formula & symmetry & case & lab value & functional & result \\
\hline
ordered MoSn$_{1.5}$Ge$_{0.5}$ & Fmm2 & - & - & PET-OMat-S (machine-learned potential) & lowest ω$_{opt}$(Γ) (< 0 if imaginary) 105.8 cm-1 \\
CaMgSbCl & R-3m & on the lattice of CaMgAsCl & - & r2SCAN+D3(BJ) & lowest ω$_{opt}$(Γ) (< 0 if imaginary) 74.10 cm-1 \\
intermetallic Ti$_{3}$Mo$_{2}$Pt & P4/mmm & at 6 GPa & - & PBEsol & lowest ω$_{opt}$(Γ) (< 0 if imaginary) 71.47 cm-1 \\
InAl$_{3}$N$_{2}$As$_{2}$ & P3m1 & - & - & PBEsol & lowest ω$_{opt}$(Γ) (< 0 if imaginary) 50.42 cm-1 \\
La3AlS & Pm-3m & - & - & MACE-MPA-0 (machine-learned potential) & lowest ω$_{opt}$(Γ) (< 0 if imaginary) 65.98 cm-1 \\
Y$_{2}$SiS & R-3m & - & - & PBEsol & lowest ω$_{opt}$(Γ) (< 0 if imaginary) 137.3 cm-1 \\
copper oxide CuO & P4$_{2}$/mmc & - & - & MACE-MPA-0 (machine-learned potential) & lowest ω$_{opt}$(Γ) (< 0 if imaginary) 141.6 cm-1 \\
scheelite-type BiAsO$_{4}$ & - & -1.5% biaxial strain in the (110) plane & unstrained BiAsO4 (β, I41/a): refractive index = 2.2 (at 589 nm, only one index listed) & PBEsol & lowest ω$_{opt}$(Γ) (< 0 if imaginary) 80.58 cm-1; mean high-frequency relative permittivity 5.533; long-wavelength index of refraction (isotropic average) 2.352 \\